orthorhombic ordered Ba0.5Sr0.5Si2 (C2221) / r2SCAN / average volume of barium atoms by Bader partitioning: 26.4 Å3 / average volume of strontium atoms by Bader partitioning: 20.1 Å3 / average volume of silicon atoms by Bader partitioning: 25.0 Å3